DFT results

KHoW2O8 (C2/c) by r²SCAN -> isochoric heat capacity (50 K) 44 J/(mol K), isochoric heat capacity (100 K) 107 J/(mol K), isochoric heat capacity (200 K) 184 J/(mol K), isochoric heat capacity (298 K) 226 J/(mol K), isochoric heat capacity (600 K) 274 J/(mol K), isochoric heat capacity (1000 K) 289 J/(mol K)